Calculated properties

DFT-r2SCAN predicts that ordered Sc2AgIn0.5Ga0.5 in R-3m has an elastic shear modulus of 40.2 GPa, a Young's modulus E of 104 GPa, a transverse contraction ratio of 0.30, a ρ of 5.93 g cm⁻³, an incompressibility K of 85.0 GPa and an A^U of 0.56.

HSE06+D3 gives CH4N2Te in Pnma a CBM effective mass of 1.17 m_e.

r2SCAN+rVV10 gives a helium interstitial defect (He_i) in CdBeTe2 in Pna21 an E_bind (single He interstitial) of -0.41 eV, a V(host + one He atom) − V(host) of 3.8 Å^3 and a difference in total cell magnetic moment (with minus without one interstitial He atom) of 0.00 μ_B.

DFT-HSE06 gives La2Se5 in Cmcm a calculated E_g of 0.00 eV.